Task: estimate the r2SCAN meta-GGA result for GaHfV (Imma).
Answer: elastic shear modulus 80.0 GPa, modulus of elasticity in tension 197 GPa, transverse contraction ratio 0.23, density 9.81 g/cm³, inverse volume compressibility 122 GPa and A^U 0.30

Q: What does AM05 give for fluorite-type BaF2?
A: The G_iso is 25.0 GPa, the isotropic Young's modulus is 65.5 GPa, the isotropic Poisson's ratio is 0.307, the elastic stiffness c11 is 91.1 GPa, the elastic stiffness c12 is 39.4 GPa and the elastic stiffness c13 is 39.4 GPa.
Experimentally, it has a shear modulus of 25 GPa (cubic, polycrystal, 293 K), a Young's modulus of 65.8 GPa, a Poisson's ratio of 0.31 (cubic, 293 K, polycrystal average from single-crystal data), a C11 of 89.15 GPa (fluorite, single crystal, 300 K, ultrasonic) and a C12 of 41.57 GPa (single crystal, 298 K).